DFT results

r2SCAN gives Fe1 Se4 Tb2 (Pnma) (remark: 4f moments left out) a net magnetic moment of 0.00 μB per formula unit.
PBEsol gives beta-lithium nitride a net magnetic moment of 0.00 μB per formula unit.
r2SCAN gives ferrous sulfide (Fmmm) a net magnetic moment of 0.00 μB per formula unit.
r2SCAN predicts that Sb1 Sc2 Y1 (Cmcm) has a net magnetic moment of 0.00 μB per formula unit.
RPBE predicts that Co2 Fe1 Ni1 (P4/mmm) has a net magnetic moment of 6.86 μB per formula unit.
r2SCAN predicts that Cr2 Ge6 Ti1 (C222) (remark: another spin order may be lower) has a net magnetic moment of 3.92 μB per formula unit.
r²SCAN+rVV10 gives Ba(IO$_3$)$_2$·H$_2$O (C2/c) a net magnetic moment of 0.00 μB per formula unit.
AM05+SOC gives Fe2CuCo2NiGa2 (P-4m2) (remark: another spin order may be lower) a net magnetic moment of 7.19 μB per formula unit.
r2SCAN gives Al4 Co1 Fe4 Si1 (Pm) a net magnetic moment of 0.70 μB per formula unit.
r²SCAN+U gives ZnNi9O10 (P-1) a net magnetic moment of 0.00 μB per formula unit.
PBE gives Fe4 Sc1 Ta1 (P$\bar{3}$m1) a net magnetic moment of 5.90 μB per formula unit.
HSE06 predicts that Ni1 O3 Zn2 (P$\bar{3}$m1) has a net magnetic moment of 0.00 μB per formula unit.
r2SCAN predicts that potassium carbodiimide (Cmc2$_1$) has a net magnetic moment of 0.00 μB per formula unit.
PBE gives Ag1 Cs2 F4 (Cmce) a net magnetic moment of 1.00 μB per formula unit.
HSE12 predicts that Cr1 Nb1 O6 Sr2 (C2/m) (remark: not the ground state) has a net magnetic moment of 3.0 μB per formula unit.
r2SCAN predicts that Cu6 Mo1 S8 Sn1 (F$\bar{4}$3m) has a net magnetic moment of 0.00 μB per formula unit.